Calculations on CoRhCuGe (No. 216) with r²SCAN yield an energy above hull of 122 meV/atom, a cohesive energy of 4.64 eV/atom, a states at Fermi level of 0.32 per eV per atom, an unenhanced Sommerfeld coefficient of 3.00 mJ/(mol K²) and a density of 9.93 g/cm³.
Calculations on Sc<sub>3</sub>MgGa<sub>2</sub> (No. 123) with r²SCAN yield an energy above hull of 84 meV/atom, a cohesive energy of 3.70 eV/atom, a states at Fermi level of 0.56 per eV per atom, an unenhanced Sommerfeld coefficient of 7.86 mJ/(mol K²) and a density of 4.14 g/cm³.
With r²SCAN, we obtain for Mg<sub>2</sub>Ag<sub>5</sub>Al<sub>3</sub> (No. 12) an energy above hull of 93 meV/atom, a cohesive energy of 2.90 eV/atom, a states at Fermi level of 0.25 per eV per atom, an unenhanced Sommerfeld coefficient of 5.9 mJ/(mol K²) and a density of 6.17 g/cm³.
With r2SCAN+rVV10, we obtain for Ba2InTeSe5 (Cmc21) an energy above hull of 45 meV/atom, a cohesive energy of 3.85 eV/atom, a states at Fermi level of 0.07 per eV per atom, an unenhanced Sommerfeld coefficient of 1.44 mJ/(mol K²), a density of 5.53 g/cm³ and a formation energy with spin-orbit coupling of -1.276 eV/atom.
With r²SCAN, we obtain for ScCu<sub>4</sub>Zn<sub>2</sub> (No. 139) an energy above hull of 31 meV/atom, a cohesive energy of 3.42 eV/atom, a states at Fermi level of 0.50 per eV per atom, an unenhanced Sommerfeld coefficient of 8.33 mJ/(mol K²) and a density of 7.50 g/cm³.
Calculations on IrCuSn<sub>2</sub> (No. 164) with r²SCAN yield an energy above hull of 74 meV/atom, a cohesive energy of 4.53 eV/atom, a states at Fermi level of 0.42 per eV per atom, an unenhanced Sommerfeld coefficient of 4.00 mJ/(mol K²), a density of 10.67 g/cm³ and a formation energy with spin-orbit coupling of -0.138 eV/atom.
With r²SCAN, we obtain for Ag<sub>4</sub>CuPd<sub>3</sub>O<sub>8</sub> (No. 12) an energy above hull of 71 meV/atom, a cohesive energy of 3.53 eV/atom, a states at Fermi level of 0.40 per eV per atom, an unenhanced Sommerfeld coefficient of 15.2 mJ/(mol K²) and a density of 7.49 g/cm³.
Calculations on Sr<sub>2</sub>MgZn<sub>6</sub> (No. 164) with r²SCAN yield an energy above hull of 74 meV/atom, a cohesive energy of 1.73 eV/atom, a states at Fermi level of 0.49 per eV per atom, an unenhanced Sommerfeld coefficient of 10.44 mJ/(mol K²) and a density of 5.09 g/cm³.
Calculations on La<sub>6</sub>ZnIn (No. 139) with r²SCAN yield an energy above hull of 28 meV/atom, a cohesive energy of 3.69 eV/atom, a states at Fermi level of 0.78 per eV per atom, an unenhanced Sommerfeld coefficient of 14.72 mJ/(mol K²) and a density of 6.17 g/cm³.
With r2SCAN+rVV10, we obtain for Na2Ag3Br8 (C2/m) an energy above hull of 54 meV/atom, a cohesive energy of 2.53 eV/atom, a states at Fermi level of 0.55 per eV per atom, an unenhanced Sommerfeld coefficient of 16.9 mJ/(mol K²) and a density of 4.50 g/cm³.
Calculations on CaPd<sub>2</sub>Zn<sub>4</sub> (No. 136) with r²SCAN yield an energy above hull of 17 meV/atom, a cohesive energy of 2.82 eV/atom, a states at Fermi level of 0.31 per eV per atom, an unenhanced Sommerfeld coefficient of 5.11 mJ/(mol K²) and a density of 7.27 g/cm³.
Calculations on BaAu<sub>3</sub>GaAl (No. 63) with r²SCAN yield an energy above hull of 112 meV/atom, a cohesive energy of 3.66 eV/atom, a states at Fermi level of 0.42 per eV per atom, an unenhanced Sommerfeld coefficient of 5.88 mJ/(mol K²), a density of 9.24 g/cm³ and a formation energy with spin-orbit coupling of -0.550 eV/atom.
Calculations on CuZn2MnSe4 (I-42m) with r²SCAN yield an energy above hull of 39 meV/atom, a cohesive energy of 3.20 eV/atom, a states at Fermi level of 0.34 per eV per atom, an unenhanced Sommerfeld coefficient of 6.48 mJ/(mol K²) and a density of 5.21 g/cm³.
Calculations on BaAuSe2 (P4mm) with r2SCAN+rVV10 yield an energy above hull of 67 meV/atom, a cohesive energy of 4.04 eV/atom, a states at Fermi level of 0.18 per eV per atom, an unenhanced Sommerfeld coefficient of 1.68 mJ/(mol K²), a density of 7.20 g/cm³ and a formation energy with spin-orbit coupling of -1.167 eV/atom.
With r2SCAN+rVV10, we obtain for In<sub>5</sub>Se<sub>6</sub> (No. 12) an energy above hull of 32 meV/atom, a cohesive energy of 3.31 eV/atom, a states at Fermi level of 0.21 per eV per atom, an unenhanced Sommerfeld coefficient of 5.4 mJ/(mol K²) and a density of 6.29 g/cm³.
With r²SCAN, we obtain for Sr<sub>2</sub>AlGe (No. 38) an energy above hull of 32 meV/atom, a cohesive energy of 3.30 eV/atom, a states at Fermi level of 0.36 per eV per atom, an unenhanced Sommerfeld coefficient of 3.36 mJ/(mol K²) and a density of 3.69 g/cm³.
With r²SCAN, we obtain for CaSc<sub>2</sub>Ga<sub>9</sub> (No. 123) an energy above hull of 71 meV/atom, a cohesive energy of 3.41 eV/atom, a states at Fermi level of 0.43 per eV per atom, an unenhanced Sommerfeld coefficient of 12.1 mJ/(mol K²) and a density of 5.89 g/cm³.
Calculations on RbPd<sub>2</sub>Cl<sub>8</sub> (No. 12) with r2SCAN+rVV10 yield an energy above hull of 61 meV/atom, a cohesive energy of 2.76 eV/atom, a states at Fermi level of 0.24 per eV per atom, an unenhanced Sommerfeld coefficient of 6.3 mJ/(mol K²) and a density of 3.69 g/cm³.
Calculations on Ca8Mg2Cu (C2/m) with r²SCAN yield an energy above hull of 62 meV/atom, a cohesive energy of 2.18 eV/atom, a states at Fermi level of 1.09 per eV per atom, an unenhanced Sommerfeld coefficient of 28.3 mJ/(mol K²) and a density of 1.88 g/cm³.
Calculations on CaW<sub>2</sub>B<sub>6</sub> (No. 71) with r²SCAN yield an energy above hull of 42 meV/atom, a cohesive energy of 6.51 eV/atom, a states at Fermi level of 0.29 per eV per atom, an unenhanced Sommerfeld coefficient of 6.12 mJ/(mol K²), a density of 8.39 g/cm³ and a formation energy with spin-orbit coupling of -0.376 eV/atom.
With r²SCAN, we obtain for SrPd<sub>2</sub>Sn<sub>2</sub> (No. 139) an energy above hull of 26 meV/atom, a cohesive energy of 4.02 eV/atom, a states at Fermi level of 0.52 per eV per atom, an unenhanced Sommerfeld coefficient of 6.15 mJ/(mol K²), a density of 7.48 g/cm³ and a formation energy with spin-orbit coupling of -0.717 eV/atom.
With r²SCAN, we obtain for Ru<sub>2</sub>InSn (No. 123) an energy above hull of 63 meV/atom, a cohesive energy of 4.64 eV/atom, a states at Fermi level of 0.31 per eV per atom, an unenhanced Sommerfeld coefficient of 2.96 mJ/(mol K²), a density of 11.05 g/cm³ and a formation energy with spin-orbit coupling of -0.079 eV/atom.
With r²SCAN, we obtain for LaPdGe<sub>2</sub> (No. 63) an energy above hull of 0.0 meV/atom, a cohesive energy of 4.83 eV/atom, a states at Fermi level of 0.33 per eV per atom, an unenhanced Sommerfeld coefficient of 3.16 mJ/(mol K²) and a density of 7.66 g/cm³.
Calculations on Zr<sub>4</sub>MnZn<sub>3</sub> (No. 123) with r²SCAN yield an energy above hull of 39 meV/atom, a cohesive energy of 4.04 eV/atom, a states at Fermi level of 0.55 per eV per atom, an unenhanced Sommerfeld coefficient of 10.32 mJ/(mol K²) and a density of 6.91 g/cm³.